Computed values

Crystal; Symmetry; Method; Result; experimental value
Pt2Rh9Fe; P4/mmm; DFT-r2SCAN; "shear modulus 134 GPa; Young's modulus 344 GPa; Poisson ratio 0.28; density 13.7 g/cm³; hydrostatic bulk modulus 266 GPa; universal anisotropy index 0.38"; -
Fe2TaGe; Fm-3m; DFT-r2SCAN; "shear modulus 99.9 GPa; Young's modulus 256 GPa; Poisson ratio 0.28; density 11.6 g/cm³; hydrostatic bulk modulus 194 GPa; universal anisotropy index 0.13"; -
Ag2BaGeTe4; I222; r2SCAN+rVV10; "shear modulus 12.5 GPa; Young's modulus 32.9 GPa; Poisson ratio 0.32; density 6.08 g/cm³; hydrostatic bulk modulus 27.0 GPa; universal anisotropy index 1.0"; -
BaIrGa; P4/nmm; r2SCAN+rVV10; "shear modulus 21.7 GPa; Young's modulus 53.7 GPa; Poisson ratio 0.24; density 8.46 g/cm³; hydrostatic bulk modulus 25.3 GPa; universal anisotropy index 3.7"; -
AgCuIn2S4; I-4; DFT-r2SCAN; "shear modulus 20.3 GPa; Young's modulus 55.2 GPa; Poisson ratio 0.36; density 4.81 g/cm³; hydrostatic bulk modulus 66.4 GPa; universal anisotropy index 1.0"; -
Ba3Au2As4; C2/m; r2SCAN+rVV10; "shear modulus 27.5 GPa; Young's modulus 70.2 GPa; Poisson ratio 0.28; density 7.35 g/cm³; hydrostatic bulk modulus 50.6 GPa; universal anisotropy index 0.53"; -
Y3Co3Ga8; Immm; DFT-r2SCAN; "shear modulus 65 GPa; Young's modulus 161 GPa"; -
CuNi3Sc2; P63/mmc; DFT-r2SCAN; "shear modulus 56.6 GPa; Young's modulus 150 GPa; Poisson ratio 0.33; density 6.66 g/cm³; hydrostatic bulk modulus 145 GPa; universal anisotropy index 0.34"; -
Ru2DySi2; I4/mmm; DFT-r2SCAN; "shear modulus 87.3 GPa; Young's modulus 222 GPa; Poisson ratio 0.27; density 8.49 g/cm³; hydrostatic bulk modulus 162 GPa; universal anisotropy index 0.22"; -
Si3C2; I41/amd; r2SCAN+rVV10; "shear modulus 113 GPa; Young's modulus 283 GPa"; -
Sc5YSb6; C2/m; r2SCAN+rVV10; "shear modulus 41.2 GPa; Young's modulus 104 GPa; Poisson ratio 0.26; density 5.58 g/cm³; hydrostatic bulk modulus 70.9 GPa; universal anisotropy index 1.1"; -
ThAu2Cd; Fm-3m; DFT-r2SCAN; "shear modulus 18 GPa; Young's modulus 52 GPa"; -
Ti3Zn3C; Fd-3m; DFT-r2SCAN; "shear modulus 98.1 GPa; Young's modulus 239 GPa; Poisson ratio 0.22; density 6.15 g/cm³; hydrostatic bulk modulus 141 GPa; universal anisotropy index 0.00"; -
Sr5Ca3Te8; R-3m; r2SCAN+rVV10; "shear modulus 24.5 GPa; Young's modulus 60.7 GPa; Poisson ratio 0.24; density 4.67 g/cm³; hydrostatic bulk modulus 38.4 GPa; universal anisotropy index 0.82"; -
C8H10N4NiO6S2; P-1; r2SCAN+rVV10; "shear modulus 15.3 GPa; Young's modulus 40.1 GPa; Poisson ratio 0.31; density 2.13 g/cm³; hydrostatic bulk modulus 29.5 GPa; universal anisotropy index 6.1"; -
Ba2CaAl2Sb4; C2/m; r2SCAN+rVV10; "shear modulus 22.5 GPa; Young's modulus 56.3 GPa; Poisson ratio 0.25; density 4.92 g/cm³; hydrostatic bulk modulus 37.2 GPa; universal anisotropy index 0.13"; -
AgRb3; C2/m; DFT-r2SCAN; "shear modulus 2 GPa; Young's modulus 4 GPa"; -
AgCu6; Immm; DFT-r2SCAN; "shear modulus 48 GPa; Young's modulus 130 GPa"; -
CaLaCr2O6; Pmn21; r2SCAN+U; "shear modulus 92.4 GPa; Young's modulus 239 GPa; Poisson ratio 0.29; density 5.64 g/cm³; hydrostatic bulk modulus 191 GPa; universal anisotropy index 0.07"; -
MgIn2N2; R-3m; DFT-r2SCAN; "shear modulus 63.1 GPa; Young's modulus 160 GPa; Poisson ratio 0.27; density 6.43 g/cm³; hydrostatic bulk modulus 115 GPa; universal anisotropy index 0.57"; -
In3Ag12Mg; P4/mmm; DFT-r2SCAN; "shear modulus 23.9 GPa; Young's modulus 65.9 GPa; Poisson ratio 0.38; density 9.52 g/cm³; hydrostatic bulk modulus 91.5 GPa; universal anisotropy index 3.3"; -
YAlS3; Pnma; DFT-r2SCAN; "shear modulus 44 GPa; Young's modulus 113 GPa"; -
Ag4Y3Si4; Immm; DFT-r2SCAN; "shear modulus 63.4 GPa; Young's modulus 157 GPa; Poisson ratio 0.24; density 6.36 g/cm³; hydrostatic bulk modulus 102 GPa; universal anisotropy index 0.11"; -
TiCrO4; I41/amd; r2SCAN+U; "shear modulus 134 GPa; Young's modulus 345 GPa"; -
AlGa2Rh3; P4/mmm; DFT-r2SCAN; "shear modulus 89.2 GPa; Young's modulus 235 GPa; Poisson ratio 0.32; density 9.81 g/cm³; hydrostatic bulk modulus 214 GPa; universal anisotropy index 0.07"; -
InBi8Se12; P-3m1; r2SCAN+rVV10; "shear modulus 12 GPa; Young's modulus 31 GPa"; -
CuBa2Ge3; Fmmm; DFT-r2SCAN; "shear modulus 39.1 GPa; Young's modulus 93.8 GPa; Poisson ratio 0.20; density 5.77 g/cm³; hydrostatic bulk modulus 51.7 GPa; universal anisotropy index 0.16"; -
Hf3GeO8; P-43m; DFT-r2SCAN; "shear modulus 99.2 GPa; Young's modulus 263 GPa; Poisson ratio 0.32; density 9.57 g/cm³; hydrostatic bulk modulus 248 GPa; universal anisotropy index 0.17"; -
MnB; Cmcm; DFT-r2SCAN; "shear modulus 197 GPa; Young's modulus 470 GPa; Poisson ratio 0.19; density 6.54 g/cm³; hydrostatic bulk modulus 253 GPa; universal anisotropy index 0.11"; MnB (Pnma): density = 6.2 g/cm³ (288 K)
Sn2Pd4LaCa; P-6m2; DFT-r2SCAN; "shear modulus 33.5 GPa; Young's modulus 87.6 GPa; Poisson ratio 0.31; density 8.15 g/cm³; hydrostatic bulk modulus 70.9 GPa; universal anisotropy index 0.37"; -
Ti8C4O3N; R-3m; DFT-r2SCAN; "shear modulus 165 GPa; Young's modulus 405 GPa; Poisson ratio 0.23; density 5.15 g/cm³; hydrostatic bulk modulus 251 GPa; universal anisotropy index 0.01"; -
Al5RuCo4; P4/mmm; DFT-r2SCAN; "shear modulus 131 GPa; Young's modulus 316 GPa; Poisson ratio 0.21; density 6.63 g/cm³; hydrostatic bulk modulus 179 GPa; universal anisotropy index 0.14"; -